## Pd2PtSi in Fmmm
r2SCAN results
absorption cross section per particle volume (C_abs/V) for a small sphere immersed in water, 400 to 700 nm: 14 μm²/μm³
absorption cross section per particle volume (C_abs/V) for a small sphere immersed in water, 700 to 1350 nm: 4.0 μm²/μm³

## TlMnZrTe3 in Cmcm
r2SCAN+rVV10 results
principal EFG component Vzz at the Tl site: 3.28 ×10²¹ V/m²
thallium electric field gradient (EFG) asymmetry parameter: 0.17
principal EFG component Vzz at the Mn site: -2.67 ×10²¹ V/m²
manganese electric field gradient (EFG) asymmetry parameter: 0.54
Mn quadrupolar coupling constant CQ (absolute value): 21.3 MHz
position of the highest-frequency peak in the manganese NQR spectrum: 6.09 MHz

## K2Ni2O3 in I213
r2SCAN+U results
crystal density: 2.98 g/cm³
E_compound − E_competing phases: 159 meV/atom

## amorphous Sb33Ge32Te35
r2SCAN+rVV10 results
remark: a learned potential made the glass
phonon heat capacity Cv(500 K) in the harmonic approximation: 0.228 J g⁻¹ K⁻¹
phonon heat capacity Cv(600 K) in the harmonic approximation: 0.229 J g⁻¹ K⁻¹

## Ca4SiN4 in P2_1/c, lithium-for-calcium substitution (LiCa), site multiplicity 4, Wyckoff letter e, coordinates 0.35 0.65 0.23
r2SCAN with HSE06 band edges results
0–0 transition energy for electron capture starting from charge state 0: 1.75 eV
relaxation energy for electron capture in charge state 0: 0.51 eV
avg. phonon energy (e⁻ capture at q = 0): 60 meV
lower bound on the Huang–Rhys factor S for electron capture in charge state 0: 8.5
classical barrier for electron capture by multiphonon emission at a center of charge 0: 0.74 eV
photoluminescence peak energy for radiative recombination of a conduction-band electron with the defect in charge state 0: 1.23 eV

## Zr2Ge in P4/nmm
PBEsol results
N(E) within ~0.2 eV of EF: 0.607 states/eV per atom
Hill-averaged shear modulus GH: 62.27 GPa
aggregate Young's modulus Y (VRH): 160.3 GPa
elastic constant C11: 168.1 GPa
elastic constant C12: 120.0 GPa
elastic constant C13: 70.40 GPa

## ferroelectric orthorhombic ZrO2
r2SCAN shifted to the HSE06 gap results
na(589 nm): 2.16
n (E ∥ b, λ = 589 nm): 2.23
refractive index for 589 nm light polarised parallel to the c-axis: 2.17
experimental value: ZrO2 (phase not stated): refractive index = 2.19, refractive index = 2.1 (at 633 nm)

## Nb5Ge in Cmmm, (010) surface, Nb-terminated, with Nb and Nb beneath
r2SCAN results
WF: 4.60 eV